Bi3Te2O (P-3m1); PBE+D3(BJ); unit cell volume (12 atoms): 332.7 Å³; volume per atom: 27.72 Å³
AlVW (P3m1, No. 156); MACE-MPA-0 (machine-learned potential); unit cell volume: 44.05 Å³; number of formula units Z: 1
MnNb(PO4)2 (P2_1/m, No. 11); r2SCAN+U; unit cell volume: 297.8 Å³; number of atoms in the cell: 24
ScAlTa2O8 (Cmmm); HSE06; unit cell volume (Z = 2): 265.2 Å³; volume per atom: 11.05 Å³
CoRhAs2 (Pmn2_1, No. 31); PET-OMat-S (machine-learned potential); unit cell volume (Z = 2): 118.6 Å³
Nb3Ti2Mo4 (P-3m1, No. 164); PBEsol; unit cell volume (9 atoms): 144.2 Å³
Zn(OCN)2 (C2/m, No. 12); rev-vdW-DF2; unit cell volume (14 atoms): 173.7 Å³
Sn2SSe3 (C2, No. 5); r2SCAN; unit cell volume (12 atoms): 380.1 Å³; volume per atom: 31.67 Å³